When AuCuGa2Te3Se in Cm is calculated with DFT-HSE06, the energy of mixing from AuCuGa2Te4 and AuCuGa2Se4 in the I-42m structure is 10.79 meV/atom.